Calculations on non-crystalline Ni-B-Ta (30 at.% B and 20 at.% Ta, balance Ni) with r2SCAN (remark: a learned potential made the glass) yield a vibrational entropy at 300 K of 3.02 k_B per atom and a zero-point energy of 52.8 meV/atom.
Calculations on tetragonal Mg-Au compound Mg₅Au₃ in #140 with r2SCAN yield an energy above hull of 0.0 meV/atom, a cohesive energy of 2.90 eV/atom, a states at Fermi level of 0.18 per eV per atom, an unenhanced Sommerfeld coefficient of 3.44 mJ/(mol K²), a density of 7.90 g/cm³ and a formation energy with spin-orbit coupling of -0.558 eV/atom.
With r2SCAN, we obtain for tetragonal radium cobalt phosphide RaCo₂P₂ in #139 an energy above hull of 0.0 meV/atom, a cohesive energy of 4.31 eV/atom, a states at Fermi level of 0.47 per eV per atom, an unenhanced Sommerfeld coefficient of 5.50 mJ/(mol K²), a density of 7.23 g/cm³ and a formation energy with spin-orbit coupling of -0.777 eV/atom.
With r2SCAN+rVV10, we obtain for cubic copper tantalum telluride (Cu3TaTe4) in #215 a vibrational entropy (50 K) of 48.8 J/(mol K), a vibrational entropy (100 K) of 128.0 J/(mol K), a vibrational entropy (200 K) of 244.0 J/(mol K), a vibrational entropy (298 K) of 318.4 J/(mol K), a vibrational entropy (600 K) of 455.2 J/(mol K) and a vibrational entropy (1000 K) of 556.8 J/(mol K).
Calculations on hexagonal Sr-Y-Ga compound SrY₂Ga₆ in #191 with r2SCAN yield an energy above hull of 33 meV/atom, a cohesive energy of 3.69 eV/atom, a states at Fermi level of 0.39 per eV per atom, an unenhanced Sommerfeld coefficient of 8.19 mJ/(mol K²) and a density of 5.68 g/cm³.
Calculations on VCr4Al in P4/mmm with r2SCAN yield an energy above hull of 65 meV/atom, a cohesive energy of 3.76 eV/atom, a states at Fermi level of 0.51 per eV per atom, an unenhanced Sommerfeld coefficient of 7.20 mJ/(mol K²) and a density of 5.95 g/cm³.
Calculations on Hf₀.₆₇Nb₀.₃₃O₂.₁₇ glass with r2SCAN+rVV10 (remark: a learned potential made the glass) yield a vibrational entropy at 300 K of 2.39 k_B per atom and a zero-point energy of 69.4 meV/atom.
Calculations on tetragonal Ta-Mn-Fe compound Ta₅Mn₄Fe in #123 (at 16 GPa) with PBEsol+DMFT yield an electronic heat capacity coefficient γ of 13.13 mJ/(mol K²).
With r2SCAN, we obtain for AgBiIn4S8 in R3m a vibrational entropy (50 K) of 73 J/(mol K), a vibrational entropy (100 K) of 182 J/(mol K), a vibrational entropy (200 K) of 363 J/(mol K), a vibrational entropy (298 K) of 487 J/(mol K), a vibrational entropy (600 K) of 722 J/(mol K) and a vibrational entropy (1000 K) of 899 J/(mol K).
With r2SCAN, we obtain for rhombohedral Ca-Mg-Zn compound Ca₄MgZn₂ in #166 an energy above hull of 68 meV/atom, a cohesive energy of 1.96 eV/atom, a states at Fermi level of 0.66 per eV per atom, an unenhanced Sommerfeld coefficient of 10.92 mJ/(mol K²) and a density of 2.55 g/cm³.
Calculations on AgBiZrS4 in Imma with r2SCAN yield a vibrational entropy (50 K) of 38.5 J/(mol K), a vibrational entropy (100 K) of 94.5 J/(mol K), a vibrational entropy (200 K) of 185.5 J/(mol K), a vibrational entropy (298 K) of 247.8 J/(mol K), a vibrational entropy (600 K) of 365.4 J/(mol K) and a vibrational entropy (1000 K) of 453.6 J/(mol K).
With PBEsol+DMFT, we obtain for monoclinic tantalum cobalt telluride TaCoTe₂ in #14 an electronic heat capacity coefficient γ of 6.780 mJ/(mol K²).
With r2SCAN, we obtain for triclinic Ru-Rh-Pt compound Ru₄Rh₇Pt in #2 an energy above hull of 33 meV/atom, a cohesive energy of 5.73 eV/atom, a states at Fermi level of 1.14 per eV per atom, an unenhanced Sommerfeld coefficient of 32.2 mJ/(mol K²), a density of 13.26 g/cm³ and a formation energy with spin-orbit coupling of 0.014 eV/atom.
Calculations on Y4GeSb2Se in P2/m with r2SCAN+rVV10 yield an energy above hull of 32 meV/atom, a cohesive energy of 5.22 eV/atom, a states at Fermi level of 0.13 per eV per atom, an unenhanced Sommerfeld coefficient of 2.56 mJ/(mol K²), a density of 5.76 g/cm³ and a formation energy with spin-orbit coupling of -1.503 eV/atom.
With PBEsol+DMFT, we obtain for RhCuTe4 in P2/m (at 8 GPa) an electronic heat capacity coefficient γ of 6.246 mJ/(mol K²).
Calculations on BiAl(BO3)2 in C2 with r2SCAN yield a vibrational entropy (50 K) of 20 J/(mol K), a vibrational entropy (100 K) of 56 J/(mol K), a vibrational entropy (200 K) of 122 J/(mol K), a vibrational entropy (298 K) of 177 J/(mol K), a vibrational entropy (600 K) of 305 J/(mol K) and a vibrational entropy (1000 K) of 418 J/(mol K).
Calculations on orthorhombic scandium(III) telluride (Sc2Te3) in #71 with PBEsol yield a lowest optical phonon at the zone centre (negative if imaginary) of 53.47 cm⁻¹, a heat capacity at constant pressure at 300 K of 121.70 J/(mol K) and an entropy at 298.15 K of 203.50 J/(mol K).
With r2SCAN, we obtain for non-crystalline Ti₀.₄₉B₀.₃₁Ta₀.₂ (remark: a learned potential made the glass) a vibrational entropy at 300 K of 2.95 k_B per atom and a zero-point energy of 54.5 meV/atom.
With PBEsol+DMFT, we obtain for cubic Ti-Ag compound TiAg in #227 an electronic heat capacity coefficient γ of 13.158 mJ/(mol K²).
With r2SCAN+U, we obtain for ZnNiCoF6 in P-31c a vibrational entropy (50 K) of 10.8 J/(mol K), a vibrational entropy (100 K) of 47.7 J/(mol K), a vibrational entropy (200 K) of 134.1 J/(mol K), a vibrational entropy (298 K) of 205.2 J/(mol K), a vibrational entropy (600 K) of 349.2 J/(mol K) and a vibrational entropy (1000 K) of 460.8 J/(mol K).
Calculations on orthorhombic Ca-Pd-Ga compound Ca₃Pd₃Ga₈ in #71 with PET-MAD, by thermodynamic integration yield a melting point by a universal potential of 854 K, a heat of fusion by a universal potential of 153 kJ/mol and a change of volume on melting by a universal potential of 5.7 %.
Calculations on rhombohedral Sr-La-Ir compound SrLa₃Ir₈ in #160 with r2SCAN yield an energy above hull of 7 meV/atom, a cohesive energy of 6.55 eV/atom, a states at Fermi level of 0.82 per eV per atom, an unenhanced Sommerfeld coefficient of 23.3 mJ/(mol K²), a density of 14.84 g/cm³ and a formation energy with spin-orbit coupling of -0.671 eV/atom.
Calculations on rhombohedral La-Pd-Zn compound LaPd₂Zn in #166 with r2SCAN yield an energy above hull of 8 meV/atom, a cohesive energy of 4.18 eV/atom, a states at Fermi level of 0.46 per eV per atom, an unenhanced Sommerfeld coefficient of 4.36 mJ/(mol K²) and a density of 8.45 g/cm³.
Calculations on hexagonal La-Ni-Pd-Sn compound La₃Ni₂PdSn₃ in #189 with r2SCAN yield an energy above hull of 42 meV/atom, a cohesive energy of 4.61 eV/atom, a states at Fermi level of 0.30 per eV per atom, an unenhanced Sommerfeld coefficient of 6.30 mJ/(mol K²), a density of 8.06 g/cm³ and a formation energy with spin-orbit coupling of -0.729 eV/atom.
With r2SCAN, we obtain for trigonal zinc rhodium fluoride ZnRhF₆ in #163 an isochoric heat capacity (50 K) of 31.2 J/(mol K), an isochoric heat capacity (100 K) of 80.8 J/(mol K), an isochoric heat capacity (200 K) of 140.8 J/(mol K), an isochoric heat capacity (298 K) of 166.4 J/(mol K), an isochoric heat capacity (600 K) of 189.6 J/(mol K) and an isochoric heat capacity (1000 K) of 196.0 J/(mol K).
With r2SCAN, we obtain for tetragonal V-Mn-Ga compound VMn₅Ga₄ in #123 an energy above hull of 63 meV/atom, a cohesive energy of 3.42 eV/atom, a states at Fermi level of 0.45 per eV per atom, an unenhanced Sommerfeld coefficient of 10.6 mJ/(mol K²) and a density of 7.03 g/cm³.
Calculations on cubic Nb-V-In compound NbV₂In in #225 (double counting: fixed, bands: r2scan, kelvin: 600) with r2SCAN+DMFT at 600 K with a fixed double counting yield a magnetic ions' share of the states at the poorer edge of the gap by DMFT, taken as 0 if there is no gap or a wide band sets it of 0.00 % and an electronic heat capacity coefficient by DMFT of 7.6 mJ/(mol K²).
With r2SCAN, we obtain for Y4Rh3Zn in P4/mmm an energy above hull of 33 meV/atom, a cohesive energy of 5.02 eV/atom, a states at Fermi level of 0.58 per eV per atom, an unenhanced Sommerfeld coefficient of 11.04 mJ/(mol K²) and a density of 7.37 g/cm³.
With r2SCAN, we obtain for CrB-type LaGa an energy above hull of 0.0 meV/atom, a cohesive energy of 4.08 eV/atom, a states at Fermi level of 0.65 per eV per atom, an unenhanced Sommerfeld coefficient of 3.06 mJ/(mol K²) and a density of 6.18 g/cm³.
Calculations on orthorhombic hafnium iron silicide Hf₂FeSi in #59 with PBEsol+DMFT yield an electronic heat capacity coefficient γ of 9.940 mJ/(mol K²).
Calculations on Hf2V4Si3C3 in C2/c with r2SCAN yield an energy above hull of 82 meV/atom, a cohesive energy of 6.38 eV/atom, a states at Fermi level of 0.56 per eV per atom, an unenhanced Sommerfeld coefficient of 15.8 mJ/(mol K²), a density of 7.71 g/cm³ and a formation energy with spin-orbit coupling of -0.696 eV/atom.
Calculations on orthorhombic plutonium technetium boride PuTcB₂ in #62 with r2SCAN yield an energy above hull of 0.0 meV/atom, a cohesive energy of 5.96 eV/atom, a states at Fermi level of 0.45 per eV per atom, an unenhanced Sommerfeld coefficient of 4.28 mJ/(mol K²), a density of 11.93 g/cm³ and a formation energy with spin-orbit coupling of -0.521 eV/atom.